DFT results

At the r²SCAN level, La7Bi (Fm-3m) shows a permittivity at 633 nm (ε1) of -13 and a permittivity at 633 nm (ε2) of 18.
At the r²SCAN level, AgS2 (P2/c) shows a permittivity at 633 nm (ε1) of -1.7 and a permittivity at 633 nm (ε2) of 3.3.
According to r²SCAN, Cu2Si (Cm) has a permittivity at 633 nm (ε1) of -8.8 and a permittivity at 633 nm (ε2) of 27.
At the r²SCAN level, La2Au3InGa4 (P-4m2) shows a permittivity at 633 nm (ε1) of 0.32 and a permittivity at 633 nm (ε2) of 21.